Computed values

DFT (r2SCAN) run on hexagonal AuScO2 (P63/mmc) finished: cell volume V (Z = 2) = 110.4 Å³
r²SCAN+rVV10 run on trigonal KSrRhCl6 (P-31c) finished: unit-cell volume = 510.7 Å³, number of atoms in the cell = 18
DFT-PBEsol run on orthorhombic Cd2HgMg2S4Se (Imm2) finished: cell volume = 393.2 Å³, number of formula units Z = 2, volume per atom = 19.66 Å³
DFT-PBEsol run on half-Heusler HfPtPb finished: unit-cell volume = 261.2 Å³, number of formula units Z = 4, volume per atom = 21.77 Å³